- monoclinic Cu₈Ge₃ (space group C2/m): DFT (r2SCAN) magnetic moment 0.00 μB per formula unit
- CsVB2O6 (space group Cmc21): DFT (r2SCAN) total magnetic moment per formula unit 0.00 μB
- monoclinic InGaO3 (space group C2/m): DFT-PBEsol total magnetic moment per formula unit 0.00 μB
- monoclinic YNb₂N₄ (space group C2/m): DFT (r2SCAN) total magnetic moment 0.00 μB/formula unit
- tetragonal LaMnGe₃ (space group I4mm): DFT (r2SCAN) (remark: the magnetic order is undecided) net moment 0.00 μB/formula unit
- cubic LuScRu₂ (space group Fm3̄m): DFT (r2SCAN) total magnetic moment 0.00 μB per formula unit
- Pt3P2S8 (space group P-3m1): DFT (r2SCAN) total magnetic moment per formula unit 0.00 μB
- CuMnO2 (space group C2/m): DFT-PBE (remark: in its own antiferromagnetic order) magnetic moment 0.00 μB/formula unit
- Au2Al3Si5 (space group C2/c): DFT (r2SCAN) total magnetic moment 0.00 μB per formula unit
- tetragonal HoCu₂Si₂ (space group I4/mmm): DFT (r2SCAN) (remark: 4f moments left out) total magnetic moment per formula unit 0.00 μB
- rhombohedral Fe₃AlO₆ (space group R3): r2SCAN+rVV10 magnetic moment 5.0 μB/formula unit
- Ti₂AlC MAX phase: DFT (r2SCAN) total spin moment per formula unit 0.00 μB